trigonal magnesium antimonide Mg$_3$Sb$_2$ [P$\bar{3}$m1] by r²SCAN => density 4.02 g/cm³, energy above competing phases 21 meV/atom, cohesive energy 2.54 eV/atom; vs observed: density = 4.09 g/cm³
hexagonal barium aluminum tin silicide Ba$_4$Al$_4$SnSi$_3$ [P$\bar{6}$m2], spin-orbit: if heavy by Eliashberg theory (on r²SCAN's linear response, with PBEsol's spin-orbit correction) => superconducting temperature by isotropic Eliashberg theory 7.1 K, superconducting temperature by anisotropic Eliashberg theory in r2SCAN, with any correction for spin-orbit coupling 7.1 K, electron-phonon coupling λ 1.11, logarithmic mean energy of the phonons that couple in r2SCAN, with any correction for spin-orbit coupling 8.8 meV, Sommerfeld coefficient γ in r2SCAN, with any correction for spin-orbit coupling 27.50 mJ/(mol K²), London penetration depth without defects in r2SCAN, with any correction for spin-orbit coupling 98 nm
PtO2 [P63mc] by r²SCAN (remark: signs depend on the cell's orientation) => second-harmonic coefficient (d31) -5.10 pm/V, second-harmonic coefficient (d33) -3.06 pm/V
CuV3O8 [P-1] by r²SCAN+U => volume 12.5 Å³/atom